compound, space group, functional, result
Sc2Pd3In5, Cmc21, DFT-r2SCAN, shortest Pd–In bond length 2.64 angstrom; shortest Sc–Pd bond length 2.83 angstrom
Ba5Zr2N6, P-1, DFT-r2SCAN, shortest Zr–N bond length 2.02 angstrom; shortest Ba–N bond length 2.59 angstrom
Pt2Zr2Mg, "P4/mbm, tetragonal", DFT-r2SCAN, shortest Zr–Pt bond length 2.73 angstrom; shortest Mg–Pt bond length 2.96 angstrom
Nb2PuK3O9, "P-3m1, trigonal", r²SCAN+U, shortest Nb–O bond length 1.99 angstrom; shortest Pu–O bond length 2.13 angstrom; shortest K–O bond length 2.87 angstrom
NaTl2SrBr5, Cmc21, r²SCAN+rVV10, shortest Na–Br bond length 2.74 angstrom; shortest Sr–Br bond length 3.01 angstrom; shortest Tl–Br bond length 3.23 angstrom
BaRuO4Cl, P-1, DFT-r2SCAN, shortest Ru–O bond length 1.70 angstrom; shortest Ba–O bond length 2.76 angstrom; shortest Ba–Cl bond length 3.06 angstrom
V3FeRh2, Cmmm, DFT-r2SCAN, shortest V–Fe bond length 2.57 angstrom; shortest V–Rh bond length 2.61 angstrom
Au3BaAs3, "Pm-3n, cubic", r²SCAN+rVV10, shortest Au–As bond length 2.50 angstrom; shortest Ba–Au bond length 3.96 angstrom
auric fluoride (AuF3), "P6_122, hexagonal", r²SCAN+rVV10, shortest Au–F bond length 1.90 angstrom
FrSbBrF3, "P-1, triclinic", DFT-r2SCAN, shortest Sb–F bond length 1.95 angstrom; shortest Sb–Br bond length 3.07 angstrom; shortest Fr–F bond length 3.08 angstrom
PtAg4Au, C2/m, DFT-r2SCAN, nearest-neighbour Ag–Ag distance 2.82 angstrom; shortest Pt–Au bond length 2.85 angstrom
TaPaCrO6, "C2/c, monoclinic", r²SCAN+U, shortest Ta–O bond length 1.95 angstrom; shortest Cr–O bond length 2.07 angstrom; shortest Pa–O bond length 2.10 angstrom
NpOS, "P4/nmm, tetragonal", DFT-r2SCAN, shortest Np–O bond length 2.32 angstrom; shortest Np–S bond length 2.93 angstrom
Sn3NiLa3Ge2, "P-62m, hexagonal", DFT-r2SCAN, shortest Ni–Sn bond length 2.83 angstrom; shortest Sn–Ge bond length 3.02 angstrom; shortest La–Ni bond length 3.03 angstrom
K2RbSeF, "P4/mmm, tetragonal", r²SCAN+rVV10, shortest K–F bond length 2.55 angstrom; shortest Rb–F bond length 2.63 angstrom; shortest Rb–Se bond length 3.61 angstrom
Ga4B6O15, "R3, rhombohedral", DFT-r2SCAN, shortest B–O bond length 1.35 angstrom; shortest Ga–O bond length 1.91 angstrom